Simulation summary

Within DFT-r2SCAN, tetragonal Mg-Pd-Ag compound MgPd₅Ag₄ [P4/mmm] is found to have a Vzz at the Mg nucleus of 0.34 ×10²¹ V/m², an asymmetry parameter of the electric field gradient at Mg of 0.00, a magnitude of e²qQ/h at the Mg site of 1.61 MHz and a highest zero-field quadrupole resonance frequency of the Mg nuclei of 0.484 MHz.
orthorhombic Ca-Cu-Ga compound CaCuGa₂ [Cmcm] was studied in DFT-r2SCAN, where its Cu 3d orbital occupancy per atom equals 9.7, its Cu 3d-band center vs. EF (occupied states) equals -3.59 eV, its Ga 4s orbital occupancy per atom equals 1.3, its Ga 4s-band center vs. EF (occupied states) equals -6.27 eV, its Ga 4p orbital occupancy per atom equals 2.6 and its Ga 4p-band center vs. EF (occupied states) equals -2.81 eV.
orthorhombic Sc-Fe-Ga compound ScFe₅Ga₇ [Imm2] was studied in DFT-r2SCAN, where its scandium 3d density of states at the Fermi energy per eV per scandium atom equals 0.61, its iron 3d density of states at the Fermi energy per eV per iron atom equals 0.63, its gallium 4s density of states at the Fermi energy per eV per gallium atom equals 0.032 and its gallium 4p density of states at the Fermi energy per eV per gallium atom equals 0.16.
Within r²SCAN+rVV10, a (211)-oriented cubic Al1 Ca2 Ge1 O6 surface [Fm3̄m] is found to have an electron work function of 7.21 eV.
Within r²SCAN+rVV10, monoclinic copper cadmium chloride (Cu₃CdCl₈) [C2/m] is found to have an electron band mass of 3.30 m₀.
Within r²SCAN+rVV10, CdI2-type PtO₂ (evaluated at temperature T = 600 K) is found to have a median group velocity of heat-carrying phonons along the direction of highest thermal conductivity of 3.5 km s⁻¹ and a τ_median of heat carriers along the axis of largest κ of 27 ps.
V_Al in monoclinic indium aluminum telluride (InAlTe₃) [Cc] was studied in r²SCAN+rVV10 with HSE06 band edges, where its trap level Et − Ev (+/0) equals 0.21 eV, its trap depth Ec − Et (+/0) equals 1.40 eV, its trap level Et − Ev (0/-) equals 0.48 eV, its trap depth Ec − Et (0/-) equals 1.12 eV, its trap level Et − Ev (-/2-) equals 1.05 eV and its trap depth Ec − Et (-/2-) equals 0.56 eV.
a (210)-oriented tetragonal Ge2 Mn1 O6 surface [P4₂/mnm] was studied in r²SCAN+U (remark: may be polar), where its surface formation energy equals 1.36 J/m^2.
orthorhombic potassium lithium indium arsenide (K₂LiInAs₂) [Cmce] was studied in r²SCAN+rVV10, where its c-axis hole effective mass equals 0.51 m₀, its hole effective mass along a equals 0.54 m₀ and its effective hole mass parallel to b equals 22 m₀.
Within DFT (LDA), tetragonal Hg5 S2 Te3 [I4̄m2] is found to have a c44 of 15.69 GPa, a Poisson's ratio νH in the Hill approximation of 0.385, a longitudinal sound velocity vl (polycrystalline) of 2.958 km s⁻¹, a speed of sound (shear waves, polycrystal) of 1.279 km s⁻¹ and a ΘD (elastic) of 138.3 K.
Within r²SCAN+rVV10, a (110)-oriented monoclinic Ag2 Hg1 S2 Se2 Si1 surface [C2] is found to have a surface formation energy of 0.44 J/m^2.
cubic magnesium scandium telluride (MgSc₂Te₄) [Fd3̄m] was studied in DFT-r2SCAN, where its dE_g/dT at 300 K equals -0.06 meV/K, its zero-point renormalization of the band gap equals -39 meV, its band gap renormalization at 300 K equals -47 meV, its change in band gap from 0 to 300 K equals -8 meV and its mean ε∞ equals 8.30.